First-principles data

compound & symmetry & case & functional & remark & result \\
\hline
LiSi$_2$P$_3$ & #44 & +2.25% shear deformation between [001] and [100] & SCAN+rVV10 & - & energy relative to the unstrained structure 1.660 meV/atom; τ 1.027 GPa \\
β-diplatinum silicide & - & Pt 4f core-level photoemission, reference: platinum, in space group 225 & r2SCAN & - & XPS binding energy referenced to E$_F$ 72.04 eV; ΔBE 0.97 eV; initial-state core-level shift 0.25 eV; screening contribution to ΔE$_B$ 0.72 eV \\
CaMnTeO6 & P-31c & - & r2SCAN+U and HSE06 & - & frequency of the strongest IR mode 489 cm⁻¹; highest infrared intensity among the vibrational modes 3004 km/mol; infrared intensity sum 6549 km/mol; max. polar LO freq. 739 cm⁻¹ \\
W$_{10}$Si$_3$B$_3$ & #42 & - & r2SCAN & - & Im ε$_{inter}$ at ħω = 0.5 eV 165; Im ε$_{inter}$ at ħω = 0.75 eV 91; Im ε$_{inter}$ at ħω = 1 eV 62; Im ε$_{inter}$ at ħω = 1.25 eV 41; Im ε$_{inter}$ at ħω = 1.5 eV 33; Im ε$_{inter}$ at ħω = 2 eV 21 \\
Co$_3$Pd & #194 & - & r2SCAN & - & reflectivity at 450 nm 68 %; reflectivity at 550 nm 70 %; reflectivity at 633 nm 70 %; reflectivity at 650 nm 69 % \\
cobalt tantalate & #136 & - & r2SCAN+U & - & largest phonon frequency in the Brillouin zone 888 cm⁻¹; centroid of the phonon DOS 361 cm⁻¹; first-moment Debye temperature 693 K; largest phonon band gap 7 cm⁻¹; zero-point energy correction 67.2 meV/atom; c$_V$(298 K) 0.330 J/(g K) \\
YbBr2 & Pnnm & - & SOGGA11-X & 4f levels left out & calculated band gap 7.42 eV \\
CsO4Br & F-43m & on the lattice of CsO4Cl & LDA & - & lowest zone-center optical phonon frequency (negative if imaginary) 39.21 cm⁻¹ \\
La2NI3 & C2/m & - & r2SCAN+rVV10 & - & largest phonon frequency in the Brillouin zone 516 cm⁻¹; highest LO phonon frequency at Γ 516 cm⁻¹; centroid of the phonon DOS 141 cm⁻¹; first-moment Debye temperature 271 K; largest phonon band gap 0 cm⁻¹; zero-point energy correction 26.3 meV/atom \\
LaFe$_2$Ga$_2$C & #123 & - & r2SCAN & - & average volume per atom 15.3 A^3/atom \\
Mg$_3$Al$_2$S$_5$Se & #146 & - & SevenNet-l3i5 (machine-learned potential) & - & average volume per atom 24.1 A^3/atom \\
Ba$_2$Zn$_2$O$_2$TeSe & #156 & - & HSE06+SOC & - & relaxation-time-normalized electrical conductivity of the undoped crystal parallel to the a axis at 900 K 0.00024 ×10¹⁸ per Ω m s; undoped electrical conductivity over relaxation time along the c axis at 900 K 1.2e-05 ×10¹⁸ per Ω m s \\
BaCu$_4$As$_2$ & #65 & - & r2SCAN & - & product of resistivity and electron mean free path along the least favourable axis 35.1 ×10⁻¹⁶ Ω m² \\
gamma′-GaSe & R-3m & temperature: 900, bands: hse06, carriers: holes, doping: 19 & AMSET without the carriers' screening of phonons (r2SCAN's bands fitted to HSE06's, with spin-orbit coupling) & - & AMSET hole drift mobility at T = 900 K 7 cm²/Vs; hole mobility μ$_h$ at 900 K along the second-highest-mobility axis (AMSET) 3 cm²/Vs; fraction of hole scattering due to polar phonons in the pure crystal at 900 K 86 %; polar optical phonon scattering rate of holes in the pure crystal at 900 K 218.0 per ps; AMSET carrier mobility at a p-type doping level of 10¹⁹ cm⁻³ and T = 900 K 6 cm²/Vs; p-type conductivity at p = 10¹⁹ cm⁻³ and 900 K (AMSET) 10 S/cm \\
SrAl$_3$ & #194 & - & r2SCAN & - & avg. Bader charge (Sr) 1.30 e; avg. Bader charge (Al) -0.43 e \\
Y2MgIr3Si4 & P-4m2 & - & r2SCAN & - & principal component of the electric field gradient at the yttrium site 3.92 ×10²¹ V/m²; EFG asymmetry (Y) 0.31; principal component of the electric field gradient at the magnesium site 0.79 ×10²¹ V/m²; EFG asymmetry (Mg) 0.00; magnitude of C$_Q$(Mg) 3.79 MHz; highest pure quadrupole resonance frequency of magnesium 1.14 MHz \\
Cu$_2$HfS$_3$ & #11 & electron transport & HSE06+SOC & - & S (600 K, doping 1e+18 cm⁻³) -668 μV/K; S (600 K, doping 1e+19 cm⁻³) -470 μV/K; S (600 K, doping 1e+20 cm⁻³) -271 μV/K; S (600 K, doping 1e+21 cm⁻³) -68 μV/K \\
Zn$_3$Ga$_5$ & #166 & V$_\text{Ga}^{0}$ (next to 6 Ga), 32-atom cell, Ga-rich growth conditions & HSE06 & doubtful: it includes the strain energy of another functional's geometry & E$_f$ -0.07 eV \\
InGaO$_3$ & #36 & -0.75% strain applied along the [100] axis & HSE06+D3(BJ) & - & lowest zone-center optical phonon frequency (negative if imaginary) 71.98 cm⁻¹ \\
CsRbNaAlH$_6$ & #216 & (001) in-plane biaxial strain of -0.5% & r2SCAN & - & energy relative to the unstrained structure 0.107 meV/atom; mean in-plane stress (negative in compression) -0.231 GPa \\
BaGa$_2$Ge$_2$O$_8$ & #14 & Ga$_\text{Ge}$, Wyckoff position 4e at (0.06, 0.08, 0.74) & r2SCAN with HSE06 band edges & further charges may be stable & zero-phonon energy for electron capture at a centre of charge 0 3.20 eV; relaxation energy for electron capture in charge state 0 1.22 eV; mean phonon energy ħω for electron capture at q = 0 52 meV; lower bound on the Huang–Rhys factor S for electron capture in charge state 0 23.6; classical barrier for electron capture by multiphonon emission at a center of charge 0 0.81 eV; emission maximum assuming radiative electron capture by a center of charge 0 1.98 eV \\
BiCoSe & #198 & N$_\text{Se}$, under the most favorable growth conditions for the defect & r2SCAN with HSE06 band edges & - & formation energy (charge +1, Fermi level at VBM) 3.37 eV; formation energy (charge 0, Fermi level at VBM) 4.16 eV \\
CdGaSbS & #160 & - & rSCAN & - & calculated lowest direct bandgap 0.495 eV \\
Cu$_2$CoS$_3$ & #59 & -0.5% strain applied along the [001] axis & PBEsol & - & density of electronic states g(E) within roughly 0.4 eV on either side of the Fermi level 0.662 states/eV per atom; energy relative to the unstrained structure 0.022 meV/atom; stress along the uniaxial loading direction (positive for tension) -0.149 GPa \\